- trigonal ZrSSe (space group P3m1): PBE+D3(BJ) unit cell volume 69.26 Å³, number of formula units Z 1